Simulation summary

| crystal | symmetry | functional | magnetic moment at the Fe site [Bohr magnetons] |
|---|---|---|---|
| FeV₅O₁₂ | P1 | r2SCAN+U | 3.41 |